First-principles data

With DSH, we obtain for AgAlSe2 (space group R-3m) a calculated smallest direct gap of 2.330 eV. In the lab, AgAlSe2 (chalcopyrite, I-42d) shows a band gap of 2.55 eV.